monoclinic Sc₃ZrO (space group C2/m)
functional: r2SCAN
magnetic moment: 0.00 μB per formula unit

orthorhombic CoCl₂·2H₂O (space group Immm)
functional: r2SCAN
magnetic moment: 0.00 μB per formula unit

orthorhombic MnPt (space group Pmma)
functional: LDA
remark: not the ground state; doubtful: it relaxed to a cell whose proportions differ from the given one's by over 8%
magnetic moment: 0.44 μB per formula unit

monoclinic La₄In₂S (space group C2/m)
functional: r2SCAN
magnetic moment: 0.00 μB per formula unit

orthorhombic CePd₃Al₅ (space group Cmcm)
functional: r2SCAN
remark: the magnetic order is undecided
magnetic moment: 1.13 μB per formula unit

cubic Ti₃Sn (space group Pm-3n)
functional: r2SCAN
magnetic moment: 3.54 μB per formula unit

orthorhombic Co₆Fe₄NiPt (space group Fmm2)
functional: PBEsol
remark: another spin order may be lower
magnetic moment: 20.80 μB per formula unit

tetragonal Sc₄TaCo₅ (space group P4/mmm)
functional: r2SCAN
magnetic moment: 0.00 μB per formula unit